DFT results

YIn2N3 (P-3m1); PET-OMat-S (machine-learned potential); volume of the conventional unit cell: 81.54 Å³; number of atoms in the cell: 6
SrNb₄O₈ (Cm); r²SCAN; volume of the conventional unit cell (Z = 6): 987.5 Å³
Zn3S2Te (P3m1); optB88-vdW; volume of the conventional unit cell: 136.7 Å³; number of formula units Z: 1
BiNb₂O₇ (P2); r2SCAN+rVV10; volume of the conventional unit cell (80 atoms): 1083 Å³
Ba₅SrCa₅ (P6̄m2); r²SCAN; volume of the conventional unit cell: 637.2 Å³; number of atoms in the cell: 11
Ca₂MoH₆ (Fm3̄m); r²SCAN; volume of the conventional unit cell: 410.0 Å³; number of atoms in the cell: 36; volume per atom: 11.39 Å³
rubidium tetrabromozincate (P2₁/m); r2SCAN+rVV10; volume of the conventional unit cell (14 atoms): 477.5 Å³; volume per atom: 34.11 Å³
KBa2O6Cl (R-3m); MACE-MPA-0 (machine-learned potential); volume of the conventional unit cell (hexagonal axes, 30 atoms): 488.8 Å³
LaPd₆Sb (P4/mmm); GGA-PBEsol; volume of the conventional unit cell: 135.1 Å³; number of atoms in the cell: 8
AuSb (Cmcm); vdW-DF (remark: doubtful: it relaxed to a cell whose proportions differ from the given one's by over 8%); volume of the conventional unit cell (8 atoms): 212.6 Å³
La₂Pt (I4/mcm); HSEsol; volume of the conventional unit cell (Z = 4): 343.7 Å³
Na₃Y₂MoO₆ (C2/m); r2SCAN+U; volume of the conventional unit cell (Z = 2): 313.9 Å³
fcc platinum; MEAM (force field); volume of the conventional unit cell (4 atoms): 60.12 Å³
InAlAsSb (R3m); GGA-PBE; volume of the conventional unit cell (hexagonal axes, 12 atoms): 354.6 Å³
Li₂Ba₂USe₅ (C2/m); r2SCAN+rVV10; volume of the conventional unit cell (20 atoms): 543.6 Å³; volume per atom: 27.18 Å³
MoCu (P4/nmm); PET-OMat-S (machine-learned potential); volume of the conventional unit cell (4 atoms): 56.29 Å³; volume per atom: 14.07 Å³
Ba₉In₄N (I4/m); r²SCAN; volume of the conventional unit cell: 1184 Å³; number of formula units Z: 2; volume per atom: 42.28 Å³
Ag₂CuMnF₈ (C2); r2SCAN+U; volume of the conventional unit cell (24 atoms): 327.1 Å³
RuAl₂ (I4/mmm); AM05+SOC; volume of the conventional unit cell (6 atoms): 81.91 Å³
TiMoSe₄ (Imma); GGA-PBE; volume of the conventional unit cell (Z = 4): 518.2 Å³; volume per atom: 21.59 Å³
ZrPtSe4 (P2/m); rev-vdW-DF2; volume of the conventional unit cell (Z = 1): 138.5 Å³
CsHgTlCl₆ (P312); r²SCAN; volume of the conventional unit cell (9 atoms): 318.4 Å³
GaInNAs (P3m1); PET-OMat-S (machine-learned potential); volume of the conventional unit cell (4 atoms): 78.05 Å³; volume per atom: 19.51 Å³
NaSrCaInBr₆ (R3); MACE-MPA-0 (machine-learned potential); volume of the conventional unit cell (hexagonal axes): 1088 Å³; number of formula units Z: 3